compound & symmetry & system & method & remark & result \\
\hline
VSi2 on diamond(111) & - & - & r²SCAN with HSE06 band edges & this method failed its lab check & Schottky barrier Φn 4.77 eV; Schottky barrier Φp 0.52 eV \\
PbIn2MgCl6 & R3 & - & PET-MAD-S 1.6 (machine-learned potential) & without LO-TO splitting & highest optical phonon frequency at Γ 267 cm-1 \\
ordered Hg0.25Cd0.75S0.5Te0.5 & P3m1 & - & PBEsol & - & ΔHf -0.39 eV/atom \\
C10H8Br4CdN2 & P2_1/c & - & r²SCAN+rVV10 shifted to the HSE06 gap & - & n∞ 1.85; high-frequency dielectric constant 3.43; index of refraction at 589 nm 1.90; birefringence Δn at long wavelengths 0.311; birefringence at 589 nm 0.344; Abbe number 26 \\
Rb3BAsP & Cc & - & r²SCAN+rVV10 shifted to the HSE06 gap & - & n∞ 2.16; high-frequency dielectric constant 4.67; index of refraction at 589 nm 2.42; birefringence Δn at long wavelengths 0.599; birefringence at 589 nm 0.962; absorption threshold for vertical transitions at α = 1 μm⁻¹ 2.65 eV \\
ordered MoTe0.5Se1.5 & P-6m2 & - & r²SCAN+rVV10 & - & E above hull 23 meV/atom; energy of cohesion 4.39 eV/atom; density 7.06 g/cm³; spin-orbit-corrected formation energy per atom -0.615 eV/atom \\
Sn4Cu3RhLa2 & P-4m2 & - & r2SCAN & - & ωp 4.07 eV; √⟨v_F²⟩ 5.43 ×10⁵ m/s; resistivity–mean free path product (ρλ) 16.9 ×10⁻¹⁶ Ω m²; lowest free-carrier plasma energy 3.22 eV; maximum Drude plasma frequency 4.44 eV; electrical resistivity times electron mean free path (ρ·λ) for transport along the best axis 14.4 ×10⁻¹⁶ Ω m² \\
RuCa2N2 & C2/m & - & r2SCAN & - & first-neighbor distance r(Ru–N) 1.92 angstrom; first-neighbor distance r(Ca–N) 2.36 angstrom \\
ReCeBa2O6 & C2/m & - & r2SCAN & - & Curie-Weiss temperature θCW -210 K \\
Al4Co2Rh & R-3m & neutral Rh vacancy defect (Vac_Rh), periodic cell with 28 atoms & BEEF-vdW & - & D(E) averaged from about 0.4 eV below to about 0.4 eV above EF 0.619 states/eV per atom \\
Pb4S2SeTe & Pm & neutral Se vacancy, 32-atom cell, from the pure elements & LDA & doubtful: it includes the strain energy of another functional's geometry & energy of formation 2.40 eV \\
Al2LuYO6 & P4/mmm & - & SevenNet-l3i5 (machine-learned potential) & - & ΔHf -3.17 eV/atom \\
SnKS3 & P-1 & - & r²SCAN+D3(BJ) & - & ΔHf -0.90 eV/atom \\
C10H22MgN4O16P4 & P-1 & - & r²SCAN+rVV10 & - & EFG tensor eigenvalue Vzz for Mg -0.96 ×10²¹ V/m²; Mg-site field-gradient asymmetry parameter 0.56; abs(CQ) for Mg 4.63 MHz; highest-frequency Mg NQR line 1.32 MHz \\
Rb2Ag2VTe4 & C222 & - & r²SCAN+rVV10 & - & magnetic moment 0.11 μ_B/atom \\
Ta3B2 & P4/mbm & - & r2SCAN & - & mean linear expansion coefficient α at 1000 K 6.2 ×10⁻⁶ K⁻¹; mean linear expansion coefficient α at 1300 K 6.3 ×10⁻⁶ K⁻¹ \\
ZnNiFe4O8 & R3m & - & r²SCAN+U & - & mean Zn on-site force constant 175 N/m; mean Ni on-site force constant 216 N/m; mean Fe on-site force constant 257 N/m; mean O on-site force constant 204 N/m \\
Al5P3Se3 & Pmm2 & - & HSE06+SOC & - & electrical conductivity per relaxation time σ/τ of the undoped material at 900 K 0.00024 ×10¹⁸ per Ω m s \\
Al4Y3 & Cmcm & - & r2SCAN & - & 4d orbital population per Y atom (occupied states) 2.0; yttrium 4d band centre (filled states only, Fermi level at zero) -1.46 eV; 3p orbital population per Al atom (occupied states) 2.4; aluminum 3p band centre (filled states only, Fermi level at zero) -2.31 eV \\
Bi2SnBa5 & Pnma & - & r²SCAN shifted to the HSE06 gap+SOC & - & n∞ 3.78; high-frequency dielectric constant 14.3; index of refraction at 589 nm 3.10; birefringence Δn at long wavelengths 0.252; birefringence at 589 nm 0.441; absorption threshold for vertical transitions at α = 1 μm⁻¹ 0.64 eV \\
Fe3Pt13 & Amm2 & - & r2SCAN & - & 3d orbital population per Fe atom (occupied states) 6.4; iron 3d band centre (filled states only, Fermi level at zero) -3.78 eV; 5d orbital population per Pt atom (occupied states) 9.0; platinum 5d band centre (filled states only, Fermi level at zero) -3.50 eV \\
AlWMo & Fmm2 & - & r²SCAN+SOC & - & D(E) averaged from about 0.2 eV below to about 0.2 eV above EF 0.729 states/eV per atom \\
CuIr3Sr2As4 & P-4m2 & - & r2SCAN & - & ΔHf -0.62 eV/atom \\
SnInMgSb & P4mm & +1.5% axial strain in the [001] direction & PBEsol & - & calculated VBM–CBM gap 0.00 eV \\